cubic MnCu₃ (Pm3̄m) / r²SCAN + SOC / local orbital moment on Cu for spin quantisation along the c axis 0.006 μB / copper orbital moment m_orb for S ∥ a 0.007 μB
tetragonal Mo₂AlB₂ (P4/mbm) / r2SCAN / resistivity–mean free path product along the worst axis 15.1 ×10⁻¹⁶ Ω m²
triclinic C₁₀H₂₀N₆NiO₈S₂ (P1̄) / r²SCAN+rVV10 / E_hull 154 meV/atom / crystal binding energy relative to isolated atoms 4.47 eV per atom / mass density 1.90 g/cm3
tetragonal NbMoMnB₂ (P4/mbm), double counting: fixed, kelvin: 600 / PBEsol+DMFT at 600 K with a fixed double counting / magnetic-ion character at the poorer band edge in DMFT, set to 0 if gapless or if a wide band determines the gap 0.00 %
D019 WIr₃ (P6₃/mmc), rhodium on the tungsten site (Rh_W), substituted fraction x = 1/6 / MS-PBEl (remark: doubtful: it includes the strain energy of another functional's geometry) / substitutional energy 1.9 eV
Cd2SSe (Fddd) / r²SCAN+D4 / theoretical bandgap 0.3 eV
triclinic KNa₂TiCl₆ (P1) / r²SCAN+U+rVV10 / V/N 26 Å³/atom
trigonal Ra₃HgTa₂O₉ (P3̄m1) / r2SCAN / hole effective mass mh* in the (001) plane 0.85 m_0 / hole mass parallel to the c-axis 0.88 m_0